{"compound": "Sr5P3F", "space_group": "P63/mcm", "method": "r2SCAN+rVV10", "mean Bader basin volume V_Bader of Sr [Å^3]": 19.4, "mean Bader basin volume V_Bader of P [Å^3]": 38.2, "mean Bader basin volume V_Bader of F [Å^3]": 15.8}
{"compound": "La2Pd2O7", "space_group": "Fd-3m", "method": "DD-r2SCANH with spin-orbit coupling", "minimum direct energy gap less the fundamental gap with the dielectric-dependent hybrid DD-r²SCANH [eV]": 0.43}
{"compound": "trigonal Cu3AsO4", "space_group": "P-3m1, trigonal", "method": "HSE", "theoretical bandgap [eV]": 1.52}
{"compound": "(SiO2)0.61(CaO)0.39 glass", "method": "r2SCAN+rVV10", "remark": "a learned potential made the glass; this method failed its lab check; its conductivities tend to be low", "thermal conductivity at 100 K from Allen-Feldman theory [W/(m·K)]": 0.465, "thermal conductivity at 150 K from Allen-Feldman theory [W/(m·K)]": 0.624, "thermal conductivity at 200 K from Allen-Feldman theory [W/(m·K)]": 0.727, "thermal conductivity at 250 K from Allen-Feldman theory [W/(m·K)]": 0.797, "thermal conductivity at 400 K from Allen-Feldman theory [W/(m·K)]": 0.917, "thermal conductivity at 500 K from Allen-Feldman theory [W/(m·K)]": 0.960}
{"compound": "monoclinic CuAuGeSe3", "space_group": "Cc, monoclinic", "method": "r2SCAN+rVV10", "theoretical bandgap [eV]": 0.71}
{"compound": "tetragonal LaPt2SbAs", "space_group": "P4/nmm, tetragonal", "method": "r²SCAN", "abs. cross section per particle volume (small sphere in water, 400–700 nm) [μm²/μm³]": 16, "abs. cross section per particle volume (small sphere in water, 700–1350 nm) [μm²/μm³]": 6.9}
{"compound": "rhombohedral GaSiTe", "space_group": "R-3m, rhombohedral", "method": "HSE06+D3", "volume [A^3/atom]": 25.4}
{"compound": "rhombohedral BaSnF6", "space_group": "R-3, rhombohedral", "system": "tin self-interstitial (Sn_i), growth conditions giving the lowest defect formation energy", "method": "r2SCAN with HSE06 band edges", "remark": "further charges may be stable", "E_f(q = +3, EF = E_VBM) [eV]": -9.29, "E_f(q = +2, EF = E_VBM) [eV]": -6.62, "E_f(q = 0, EF = E_VBM) [eV]": 3.78}
{"compound": "MnP-type RhAs", "method": "r²SCAN", "magnetic moment [μ_B/atom]": 0.00}
{"compound": "tetragonal SrY2Zn3", "space_group": "P4/mmm, tetragonal", "method": "r²SCAN", "shear modulus μ [GPa]": 30.3, "E-modulus [GPa]": 75.6, "Poisson's ratio (μ)": 0.25, "D_calc [g cm⁻³]": 5.20, "inverse volume compressibility [GPa]": 49.6, "universal anisotropy factor AU": 0.31}
{"compound": "tetragonal Pd3NiCu2(110)", "space_group": "P4/mmm, tetragonal", "system": "slab thickness = 4.1 Å", "method": "HISS", "remark": "doubtful", "E_vac − EF [eV]": 4.85}
{"compound": "amorphous Al36Si30Hf27Ti7 oxide", "method": "r2SCAN with HSE06's shift", "remark": "a learned potential made the glass", "refractive index at 633 nm": 1.751}
{"compound": "YAg2InO4", "space_group": "P-3m1", "system": "at 600 K", "method": "r²SCAN", "phonon frequency at 50% of cumulative κ_lat (grain size 100 nm) [1/cm]": 100, "phonon frequency at 90% of cumulative κ_lat (grain size 100 nm) [1/cm]": 244}
{"compound": "orthorhombic Ag2CdSnSe3Te", "space_group": "Ama2, orthorhombic", "method": "HSE", "remark": "doubtful: it includes the strain energy of another functional's geometry", "energy per atom referenced to the Cm atomic arrangement [meV atom⁻¹]": 62.88}
{"compound": "tetragonal HfZr3Rh4", "space_group": "P4/mmm, tetragonal", "method": "r²SCAN", "Re(ε) at 633 nm": -3.1, "imaginary part of the dielectric function at 633 nm": 9.9}
{"compound": "monoclinic LaSbS3", "space_group": "P21/c, monoclinic", "method": "HSE", "theoretical electronic band gap of a single layer [eV]": 3.12}